DFT results

| Formula | Space group | Method | Plasma energy [eV] | Root-mean-square Fermi velocity [×10⁵ m/s] | ρ0λ product [×10⁻¹⁶ Ω m²] | Minimum unscreened plasma frequency [eV] | Largest principal plasma frequency [eV] | Resistivity–mean free path product along the best axis [×10⁻¹⁶ Ω m²] |
|---|---|---|---|---|---|---|---|---|
| tetragonal Mg₅Pt₄Zn₄ | I4/m | r2SCAN meta-GGA | 5.14 | 8.13 | 16.4 | 4.66 | 5.98 | 12.3 |
| hexagonal Mg₁₄SnSb | P-6m2 | r2SCAN meta-GGA | 4.95 | 7.21 | 15.3 | 4.53 | 5.69 | 12.3 |
| monoclinic SrMg₁₁Zn | C2/m | r2SCAN meta-GGA | 4.39 | 6.81 | 18.7 | 4.00 | 5.03 | 15.4 |
| monoclinic FeTi₄S₈ | C2/m | r2SCAN meta-GGA | 1.88 | 2.35 | 35.1 | 1.48 | 2.14 | 27.7 |